Calculated properties

Task: estimate the revTPSS result for L11 PtCo (R3̄m) (remark: not the ground state).
Answer: magnetic moment per formula unit 0.00 μB

Task: estimate the r2SCAN+U result for Sr₁₆V₇SiO₃₂ (P1̄).
Answer: magnetic moment per formula unit 0.00 μB

Q: What does r2SCANh give for perovskite YVO₃ (Pnma) (remark: the magnetic order is undecided)?
A: The magnetic moment per formula unit is 2.0 μB.

Task: estimate the r²SCAN result for L11 PdPt (R3̄m) (remark: the magnetic order is undecided).
Answer: magnetic moment per formula unit 0.7 μB

Q: What does HSE give for Pt2Fe7 (P-31m) (remark: another spin order may be lower)?
A: The magnetic moment per formula unit is 22.42 μB.

Task: estimate the r²SCAN result for Li₄AsCl (I4₁/a).
Answer: magnetic moment per formula unit 0.00 μB

Task: estimate the r²SCAN result for perovskite SrHfS₃ (Pnma).
Answer: magnetic moment per formula unit 0.00 μB

Q: What does r²SCAN give for RuAgF₆ (P3̄1c) (remark: other calculations of this phase find no net moment)?
A: The magnetic moment per formula unit is 3.00 μB.